DFT results

crystal & space group & method & harmonic heat capacity C$_V$ at 298 K (r2SCAN) [J/(mol K)] \\
\hline
MoSeCl & F$\bar{4}$3m & r2SCAN+rVV10, harmonic, at constant volume & 68.1 \\